Simulation summary

Compound & Space group & Case & Method & Result & expt. \\
\hline
AlZn2Pt4La & R-3m & - & r2SCAN & Drude plasma frequency 4.79 eV; rms band velocity at the Fermi level 6.24 ×10⁵ m/s; λ × ρ0 14.4 ×10⁻¹⁶ Ω m²; lowest Drude plasma frequency 3.86 eV; maximum plasma frequency 5.20 eV; ρλ product along the best axis 12.3 ×10⁻¹⁶ Ω m² & - \\
Al4In3As6Sb & Imm2 & - & HSEsol & theoretical smallest valence-to-conduction band gap at the same k-point 1.014 eV & - \\
InAuCe & P-62m & - & r2SCAN & Vzz(In) 5.76 ×10²¹ V/m²; absolute value of eQV_zz/h at the indium nucleus 108 MHz; highest NQR transition frequency for In 17.9 MHz & - \\
AlGaCdSTeSe2 & P1 & - & r2SCAN & formation energy per atom -0.80 eV atom⁻¹ & - \\
Ir7Y4Si6 & Im-3m & - & r2SCAN & optical absorption per unit volume of a small spherical particle in water between 400 and 700 nm 7.7 μm²/μm³; optical absorption per unit volume of a small spherical particle in water between 700 and 1350 nm 3.3 μm²/μm³ & - \\
Fe4Ni5Rh2 & P-1 & - & r2SCAN & Drude plasma frequency 4.61 eV; rms band velocity at the Fermi level 3.69 ×10⁵ m/s; λ × ρ0 12.3 ×10⁻¹⁶ Ω m²; lowest Drude plasma frequency 4.47 eV; maximum plasma frequency 4.80 eV; ρλ product along the best axis 10.6 ×10⁻¹⁶ Ω m² & - \\
PrV2O9I & Pbcm & at 300 K & r2SCAN & percentage ratio of third-order to harmonic forces under classical thermal sampling 15; percent 4-phonon contribution to τ⁻¹ of heat-carrying phonons 17; coherence contribution to lattice thermal conductivity in percent 25 & - \\
Al3Zr3Si2 & P-62m & - & r2SCAN & ρλ product along the least favorable axis 72.7 ×10⁻¹⁶ Ω m² & - \\
CrCsF4 & P-62m & - & r2SCAN+U & paramagnetic Curie–Weiss temperature -77 K & Curie-Weiss temperature = -145 K (polycrystal, Curie-Weiss fit above 250 K, SQUID magnetometry) \\
Co2VTa & P4/mmm & - & r2SCAN & ε″ (interband, 0.5 eV) 54; ε″ (interband, 0.75 eV) 33; ε″ (interband, 1 eV) 23; ε″ (interband, 1.25 eV) 18; ε″ (interband, 1.5 eV) 19; ε″ (interband, 2 eV) 21 & - \\
AgF2 & I4/mcm & - & r2SCAN & conduction-band density-of-states effective mass 2.7 m_0; Nc at 300 K 1.1e+20 per cm³; energy offset of the second conduction band from the first 0.00 eV; effective hole mass 3.9 m_0; density-of-states mass md* for holes 6.9 m_0; 300 K effective density of valence-band states NV 4.6e+20 per cm³ & - \\
Mg4ZrRh5 & P4/mmm & - & r2SCAN & Drude plasma frequency 5.26 eV; rms band velocity at the Fermi level 6.57 ×10⁵ m/s; λ × ρ0 12.1 ×10⁻¹⁶ Ω m²; lowest Drude plasma frequency 5.09 eV; maximum plasma frequency 5.34 eV; ρλ product along the best axis 11.4 ×10⁻¹⁶ Ω m² & - \\